Simulation summary

Na2Mg2CTe (Pmm2); PBEsol; conventional cell volume 143.5 Å³; number of formula units Z 1
GaB3P3Sb (Cm); r2SCAN; conventional cell volume 243.0 Å³; number of atoms in the cell 16
La2Ir2Al2Ga (C2/m); r2SCAN+SOC; conventional cell volume (Z = 2) 291.9 Å³
W2C (R-3m); HSE06; conventional cell volume (hexagonal axes) 110.2 Å³; number of atoms in the cell 9
AcCoH₆ (R-3m); r2SCAN; conventional cell volume (hexagonal axes, Z = 3) 222.2 Å³; volume per atom 9.260 Å³
Fr₂PmAgBr₆ (Fm-3m); r2SCAN+rVV10; conventional cell volume 1450 Å³; number of atoms in the cell 40
NiGeAs (F-43m); r2SCAN; conventional cell volume 191.7 Å³; number of atoms in the cell 12
V₃SnO₈ (P2); r2SCAN; conventional cell volume 123.5 Å³; number of atoms in the cell 12